crystal, symmetry, method, result
Mg5Tl3, Cmmm, r²SCAN, conventional cell volume (Z = 2) 370.6 Å³
Ti4ZnC2P, "P-6m2, hexagonal", HSE, conventional cell volume (Z = 1) 104.6 Å³
Sr2Pd3, "Cmce, orthorhombic", r²SCAN, conventional cell volume 468.3 Å³; number of atoms in the cell 20; volume per atom 23.41 Å³
Co3IrO6, "R3, rhombohedral", r²SCAN, "conventional cell volume (hexagonal axes, 30 atoms) 272.4 Å³; volume per atom 9.080 Å³"
Fe2WO6, "P42/mnm, tetragonal", r²SCAN, conventional cell volume (Z = 2) 191.0 Å³; volume per atom 10.61 Å³
KBeBr3, "Cmc21, orthorhombic", MS1, conventional cell volume 652.7 Å³; number of formula units Z 4; volume per atom 32.64 Å³
Ti3GaN, "Cmcm, orthorhombic", r²SCAN, conventional cell volume 271.2 Å³; number of atoms in the cell 20
LiAsSe2, "Cc, monoclinic", GGA-PBE, conventional cell volume (Z = 4) 362.4 Å³